Computed values

Task: estimate the PBEsol result for HfTaCN (Pmma, orthorhombic) (in the HfZrCN lattice).
Answer: bulk resistivity at room temperature 37.9 uOhm cm

Task: estimate the r2SCAN result for intermetallic SrAg (Pnma, orthorhombic).
Answer: bulk resistivity at room temperature 19.0 uOhm cm

Task: estimate the PBEsol with spin–orbit coupling result for Zr₄C₂SbSe (P6̄m2, hexagonal).
Answer: bulk resistivity at room temperature 25.0 uOhm cm

Q: What does PBEsol give for intermetallic LaYIrPd (F4̄3m, cubic)?
A: The bulk resistivity at room temperature is 24.4 uOhm cm.

Task: estimate the r2SCAN result for BaRhIn2 (Cmcm).
Answer: bulk resistivity at room temperature 30.0 uOhm cm

Q: What does r2SCAN give for intermetallic Mg₇Ga (Fm3̄m, cubic)?
A: The bulk resistivity at room temperature is 7.3 uOhm cm.

Q: What does r2SCAN give for ZrTa₂C₃ (zirconium tantalum carbide) (P3̄m1, trigonal)?
A: The bulk resistivity at room temperature is 20.3 uOhm cm.

Q: What does r2SCAN give for In₃Te₂ (indium telluride) (R3̄m, rhombohedral)?
A: The bulk resistivity at room temperature is 31.8 uOhm cm.

Task: estimate the r2SCAN result for intermetallic MgNb₃Ru₄ (I4/mmm, tetragonal).
Answer: bulk resistivity at room temperature 49.0 uOhm cm

Q: What does PBEsol give for ordered Ba₀.₅Sr₀.₅AgZn (P3̄m1, trigonal)?
A: The bulk resistivity at room temperature is 19.8 uOhm cm.

Q: What does r2SCAN give for Ti2Ir3In2 (R-3m)?
A: The bulk resistivity at room temperature is 19.0 uOhm cm.

Q: What does PBEsol give for intermetallic IrRu₃ (P6₃/mmc, hexagonal)?
A: The bulk resistivity at room temperature is 6.9 uOhm cm.

Q: What does PBEsol give for intermetallic LaMg₆Al₂ (P4/mmm, tetragonal)?
A: The bulk resistivity at room temperature is 13.9 uOhm cm.

Q: What does r2SCAN give for intermetallic BaAuCuZn (R3m, rhombohedral)?
A: The bulk resistivity at room temperature is 22.7 uOhm cm.

Task: estimate the r2SCAN result for MoN (molybdenum nitride) (P6₃/mmc, hexagonal) (under an applied pressure of 1.5 GPa).
Answer: bulk resistivity at room temperature 17.9 uOhm cm

Task: estimate the r2SCAN result for La7Se8 (Fm-3m).
Answer: bulk resistivity at room temperature 41.2 uOhm cm